{"formula": "BaCu6Ge2S8", "sg": "Pbcm", "xc": "r²SCAN with HSE06 band edges", "n type limit below conduction band [eV]": 0.91}